Calculated properties

r2SCAN+rVV10 and r2SCAN run on barium bismuth indium sulfide (Ba2BiInS5) [Cmc2_1] finished: Fröhlich α (electrons) = 1.52, polaron binding energy E_pol (electron) = 41 meV, effective mass of the electron polaron = 0.42 m0, hole Fröhlich parameter α_h = 2.51, hole polaron stabilization energy = 68 meV, m* (hole polaron) = 1.5 m0
r2SCAN run on calcium titanium oxide (CaTi4O9) [P4/n], absolute temperature 300 K finished: upper cut-off frequency enclosing 50% of the integrated spectral thermal conductivity κ(ω) for 100 nm grains = 92 cm-1, upper cut-off frequency enclosing 90% of the integrated spectral thermal conductivity κ(ω) for 100 nm grains = 408 cm-1
r2SCAN with HSE06's opening run on amorphous SiO2/largely crystalline HfO2 with an oxide layer of 50% V and 50% Zr (remark: a learned potential made the glass) finished: calculated electronic band gap of the slab model = 3.141 eV
r2SCAN+U run on Mn3Cr2Sn(PO4)6 [P1] finished: bulk modulus B_0 = 141 GPa
r2SCAN shifted to the HSE06 gap run on CaYCuSe2S [Cmcm] finished: calculated absorption edge offset above E_g = 0.74 eV, optical absorption edge at 10 μm⁻¹ (direct transitions only) = 3.56 eV, direct-transition absorption coefficient α(589 nm) = 0.00 per μm, ideal solar conversion efficiency of a 0.5 micron thick PV cell without phonon-assisted absorption = 8.5 %
PBEsol run on strontium osmium fluoride (SrOsF6) [R-3] finished: D_calc = 6.289 g/cc, mean NN distance = 2.037 Å, length of lattice vector a = 7.151 Å, lattice constant c = 7.009 Å, mean distance between the strontium site and the 12 closest atoms = 2.704 Å
r2SCAN run on La-Fe-Ga compound La2FeGa6 [Fm-3m] finished: electron occupation of the 5d subshell per lanthanum atom = 2.4, lanthanum 5d band centre (filled states only, Fermi level at zero) = -2.63 eV, electron occupation of the 4f subshell per lanthanum atom = 0.2, lanthanum 4f band centre (filled states only, Fermi level at zero) = -1.61 eV, electron occupation of the 3d subshell per iron atom = 6.6, iron 3d band centre (filled states only, Fermi level at zero) = -3.05 eV
r2SCAN run on Zr6As2O [C2/m] finished: single-crystal elastic constant C44 = 84.3 GPa, single-crystal elastic constant C55 = 74.3 GPa, single-crystal elastic constant C66 = 85.6 GPa, single-crystal elastic constant C15 = 0.3 GPa, single-crystal elastic constant C25 = 9.4 GPa, single-crystal elastic constant C35 = -13.1 GPa
r2SCAN run on NaBaYWO6 [F-43m] finished: calculated bandgap energy = 2.95 eV
GLLB-SC run on SrTiN2O8 [C2/c], under biaxial strain of -2.4% in the (100) plane finished: calculated bandgap energy = 4.05 eV
r2SCAN run on α-MnAs [P63/mmc] finished: magnitude of C_Q(As) = 12.4 MHz, As NQR frequency ν_NQR (highest line) = 6.23 MHz
HSE06 run on La3PN5 [P3m1] finished: calculated direct gap E_g^dir = 2.20 eV, calculated band gap with SOC = 1.86 eV
HSE06 run on ferroelectric SrBi2Ta2O9, W_Ta (remark: further charges may be stable) finished: (0/+1) donor level above the valence band = 3.11 eV, (0/+1) donor level below the conduction band = 0.66 eV, (−1/0) acceptor level above the valence band = 3.72 eV, (−1/0) acceptor level below the conduction band = 0.05 eV
r2SCAN run on HfZrBi [P4/nmm] finished: average imaginary part of the interband relative permittivity (800–2500 nm) = 26
r2SCAN run on zirconium palladium germanide (Zr3Pd4Ge4) [Immm] finished: E_form = -0.80 eV atom⁻¹
r2SCAN run on RbLi2AsBr6 [R-3] finished: frequency of the lowest Γ-point optical mode (negative values denote imaginary frequencies) = 41.97 cm-1, mean electronic dielectric constant ε_∞ = 3.307, mean long-wavelength refractive index = 1.818, birefringence (n_e − n_o) = -0.243
r2SCAN run on Mg-Zn-Al compound Mg8Zn2Al [Immm] finished: electron occupation of the 3d subshell per zinc atom = 10, zinc 3d band centre (filled states only, Fermi level at zero) = -7.57 eV, electron occupation of the 3p subshell per aluminum atom = 3.8, aluminum 3p band centre (filled states only, Fermi level at zero) = -2.56 eV
HSE06+SOC run on CaZnAs [C2/m], holes finished: maximum S²σ/τ at 300 K for abs(S) ≥ 100 μV/K = 5.3 ×10¹⁰ W/(m K² s), maximum S²σ/τ at 600 K for abs(S) ≥ 100 μV/K = 18 ×10¹⁰ W/(m K² s)
r2SCAN run on Mg2SeS [R-3m] finished: nearest-neighbour Mg–S distance = 2.64 Å, nearest-neighbour Mg–Se distance = 2.70 Å
r2SCAN run on vanadium carbide (V2C) [Pnma] finished: single-crystal elastic constant C11 = 484 GPa, single-crystal elastic constant C12 = 128 GPa, single-crystal elastic constant C13 = 151 GPa, single-crystal elastic constant C22 = 491 GPa, single-crystal elastic constant C23 = 108 GPa, single-crystal elastic constant C33 = 460 GPa
r2SCAN+DMFT at 600 K with a fixed double counting, paramagnetic run on lithium calcium nickel nitride (LiCa2NiN2) [P4_2/mnm], double counting: fixed, bands: r2scan, kelvin: 600 finished: PM-state E_gap (DMFT) = 1.4 eV, largest PM-state long-lived site magnetic moment along one axis calculated with DMFT = 0.85 Bohr magnetons, largest instantaneous local magnetic moment along one axis from DMFT = 1.10 Bohr magnetons
r2SCAN run on ScMg4Zn7 [P3m1] finished: Sc 3d partial density of states at the Fermi level per eV per Sc atom = 1.30, Zn 3d partial density of states at the Fermi level per eV per Zn atom = 0.009
r2SCAN run on magnesium zinc rhodium oxide (MgZnRhO4) [Imma], (101)-oriented surface, terminated by Zn over 4 O finished: electron work function = 6.06 eV
r2SCAN run on (101)-oriented Ag2HgGeS4 surface [I-42m] finished: γ_surf = 0.32 J/m2
r2SCAN run on barium indium antimonide (Ba3In2Sb4) [Pnma], ISPIN = 1 finished: E_form = -0.82 eV atom⁻¹
r2SCAN run on Sr-Ru-Sn compound SrRu4Sn6 [I-42m] finished: reflectance at 450 nm = 50 %, reflectance at 550 nm = 45 %, reflectance at 633 nm = 43 %, reflectance at 650 nm = 42 %
r2SCAN run on tungsten manganese aluminum boride (WMn2AlB4) [Pmmm], in the CrMn2AlB4 lattice finished: density of states within about 0.2 eV of the Fermi energy = 0.292 states/eV per atom, degree of spin polarisation around E_F = 8.13 %, modulus of rigidity (Hill average) = 219.3 GPa, Young's modulus E in the Hill approximation = 546.9 GPa, highest spin moment of any atom = 1.537 Bohr magnetons, Poisson's ratio (Voigt–Reuss–Hill average) = 0.247
r2SCAN run on titanium vanadium tin carbide (Ti4V2Sn3C3) [C2/c] finished: V/N = 14.4 A^3/atom
r2SCAN+rVV10 run on cubic YZn(100)/tetragonal Pb2ZrTiO6(110) [perovskite (100)] interface finished: shortest nearest-neighbour distance across the interface = 2.20 Å, dipole potential step across the interface = 0.01 eV
r2SCAN+rVV10 with HSE06 band edges run on cadmium zinc telluride (Cd7ZnTe8) [F-43m], Te_Zn finished: 0–0 transition energy for electron capture starting from charge state +1 = 1.16 eV, Franck–Condon shift for electron capture at charge +1 = 0.33 eV, mean phonon energy ħω for electron capture at q = +1 = 14 meV, lower bound on the Huang–Rhys factor S for electron capture in charge state +1 = 23.0, classical barrier for nonradiative electron capture in the +1 charge state = 0.53 eV, PL band maximum ħω_max for radiative capture of a CBM electron in charge state +1 = 0.83 eV
r2SCAN+rVV10 run on a-Si0.75Sr0.25O0.43N0.88 (remark: a learned potential made the glass) finished: high-frequency dielectric constant ε_∞ = 3.52, ε_static = 9.84
HSE06 run on Ag2Hg2AsI2Br [P-4m2] finished: calculated direct gap E_g^dir = 1.09 eV, calculated band gap with SOC = 0.96 eV